| Compound | Space group | Theory | C33 [GPa] | C44 [GPa] | Poisson's ratio (Voigt–Reuss–Hill average) | Polycrystalline longitudinal sound velocity [km/s] | Transverse sound velocity vt of the polycrystalline aggregate [km/s] | θD^el [K] |
|---|---|---|---|---|---|---|---|---|
| Nb2WB6 | R-3m | PBEsol | 422.7 | 206.7 | 0.245 | 7.974 | 4.636 | 737.8 |
| Li4RhAg3 | R-3m | r2SCAN | 114.3 | 15.10 | 0.378 | 3.497 | 1.551 | 215.1 |
| LiBaAs | P-6m2 | PBEsol | 80.58 | 18.23 | 0.232 | 3.892 | 2.300 | 255.5 |
| LiHg2AlSe4 | I-4 | HSE06 | 59.22 | 23.65 | 0.319 | 3.379 | 1.741 | 196.1 |